intermetallic Co2Ni3In in Cm
functional: r2SCAN meta-GGA
remark: the magnetic order is undecided
net moment: 5.21 μB/formula unit

intermetallic Pb6Sn in R-3m
functional: r2SCAN+rVV10
net moment: 0.00 μB/formula unit

L12 Ni3Pt in Pm-3m
functional: r2SCAN meta-GGA
net moment: 2.85 μB/formula unit

lead palladium fluoride PbPdF8 in P-1
functional: r2SCAN+rVV10
net moment: 0.00 μB/formula unit

intermetallic Ti8Ni3Ag in P4/mmm
functional: r2SCAN meta-GGA
net moment: 0.00 μB/formula unit

SbSeBr in Pnma
functional: optB86b-vdW
net moment: 0.00 μB/formula unit

intermetallic LaIr3Be2 in P6/mmm
functional: r2SCAN meta-GGA
net moment: 0.00 μB/formula unit

intermetallic Y4Pt3Zn in Imm2
functional: r2SCAN meta-GGA
net moment: 0.00 μB/formula unit

AlCsO8Se2 in P-3
functional: r2SCAN meta-GGA
net moment: 0.00 μB/formula unit

aluminum tantalum oxide AlTaO4 in I41/a
functional: r2SCAN meta-GGA
net moment: 0.00 μB/formula unit

LaMnGa in Amm2
functional: DFT (PBE)
net moment: 0.82 μB/formula unit

Ge3C6O6N2H14 in P21212
functional: HSE06+D3
net moment: 0.00 μB/formula unit

MnSe in I-4m2
functional: DFT (PBE)
net moment: 0.00 μB/formula unit

bismuth selenide BiSe2 in P-3m1
functional: DFT (PBEsol)
net moment: 0.00 μB/formula unit

strontium neptunium oxide Sr3NpO6 in R-3
functional: r2SCAN meta-GGA
net moment: 0.00 μB/formula unit

Hf3Ru2Fe in P4/mmm
functional: r2SCAN+rVV10
net moment: 0.30 μB/formula unit